Simulation summary

Within r²SCAN+rVV10, PbS2O3 (Pbca) is found to have a calculated band gap energy E_g of the free-standing monolayer of 4.20 eV, a calculated minimum direct band gap of the monolayer of 4.23 eV and a calculated monolayer band gap with spin-orbit coupling of 3.49 eV. NpBr3 (Cmcm) was studied in HSE06, where its calculated band gap energy E_g of the free-standing monolayer equals 3.27 eV. Within r²SCAN+rVV10, Re2O5(SO4)2 (Pbcm) is found to have a calculated band gap energy E_g of the free-standing monolayer of 2.63 eV and a calculated monolayer band gap with spin-orbit coupling of 2.51 eV. GeAs2Se4 (R-3m) was studied in HSE06, where its calculated band gap energy E_g of the free-standing monolayer equals 1.00 eV. Li2Pb2NpO6 (P-3) was studied in HSE06, where its calculated band gap energy E_g of the free-standing monolayer equals 3.67 eV. Within HSE06, AcSAt (R-3m) is found to have a calculated band gap energy E_g of the free-standing monolayer of 3.85 eV. Within r²SCAN+rVV10, Ta2VS6 (Cm) is found to have a calculated band gap energy E_g of the free-standing monolayer of 0.58 eV, a calculated minimum direct band gap of the monolayer of 0.62 eV and a calculated monolayer band gap with spin-orbit coupling of 0.51 eV. Ba2RhIn (Cm) was studied in r²SCAN+rVV10, where its calculated band gap energy E_g of the free-standing monolayer equals 0.00 eV. Cd2MnBr6 (P-31m) was studied in HSE06, where its calculated band gap energy E_g of the free-standing monolayer equals 4.30 eV. Cu3(TeO3)2F2 (C2/m) was studied in HSE06, where its calculated band gap energy E_g of the free-standing monolayer equals 3.45 eV. Within r²SCAN+rVV10, Tl2(SeO3)3 (P21/c) is found to have a calculated band gap energy E_g of the free-standing monolayer of 3.06 eV and a calculated monolayer band gap with spin-orbit coupling of 3.05 eV. Within r²SCAN+rVV10, Ba2PoI2 (P-3m1) is found to have a calculated band gap energy E_g of the free-standing monolayer of 2.85 eV, a calculated minimum direct band gap of the monolayer of 3.14 eV and a calculated monolayer band gap with spin-orbit coupling of 2.24 eV. Hf3ZrSe8 (R-3m) was studied in HSE06, where its calculated band gap energy E_g of the free-standing monolayer equals 1.25 eV. Within r²SCAN+rVV10, YbBiCl6 (C2) is found to have a calculated band gap energy E_g of the free-standing monolayer of 0.43 eV, a calculated minimum direct band gap of the monolayer of 0.44 eV and a calculated monolayer band gap with spin-orbit coupling of 0.42 eV.